formula; symmetry; system; theory; result
InSbSe3; Cmc21; -; r²SCAN+D3(BJ); lowest optical phonon at the zone centre (negative if imaginary) 32.67 cm⁻¹
Bi3SbO2Te4; Cm; on the lattice of Bi3SbO2Se4; r²SCAN; lowest optical phonon at the zone centre (negative if imaginary) 31.49 cm⁻¹
Ge1 Li2 S2 Se2 Zn1; C2; -; PET-OMAD-S (machine-learned potential); lowest optical phonon at the zone centre (negative if imaginary) 79.73 cm⁻¹
La2 Ni1 P2; I4/mmm; +3% biaxial strain in the (100) plane, other dimensions held; PBEsol; lowest optical phonon at the zone centre (negative if imaginary) 58.99 cm⁻¹
ordered Zn₀.₅Hg₀.₅TiO₃; R3; -1.2% uniaxial strain along [0001]; PBEsol; "lowest optical phonon at the zone centre (negative if imaginary) 84.98 cm⁻¹; mean electronic relative permittivity 6.556; long-wavelength refractive index (mean over directions) 2.560; birefringence (extraordinary less ordinary index) -0.212"
Al1 Ba1 Ga2 Zn2; P3̄m1; -; PET-OMat-S (machine-learned potential); lowest optical phonon at the zone centre (negative if imaginary) 28.97 cm⁻¹
KCsO; P4/nmm; -; PBEsol; "lowest optical phonon at the zone centre (negative if imaginary) -49.38 cm⁻¹; mean electronic relative permittivity 3.969; long-wavelength refractive index (mean over directions) 1.992"
Ca1 Ni2 Pd1 Zn2; P3̄m1; -; HSE06; lowest optical phonon at the zone centre (negative if imaginary) 96.45 cm⁻¹